DFT results

crystal  symmetry  method  bulk modulus [GPa]
C3H6ClNO  P2_1/c  r2SCAN+rVV10  15